First-principles data

## MgZnO2 (space group Pmc21), neutral O vacancy (site 2 of 2), 32-atom cell, from the pure elements
PBEsol results
formation energy: 4.73 eV

## Mg3ScN3 (space group P63/mmc)
r2SCAN results
net magnetic moment: 0.00 μB/atom

## MgZn2S3 (space group P3m1)
r2SCAN0 results
calculated band gap: 4.46 eV

## WCo2Ag (space group P4/mmm)
MACE-MPA-0 (machine-learned potential) results
remark: without LO-TO splitting
highest zone-center phonon frequency: 235 cm-1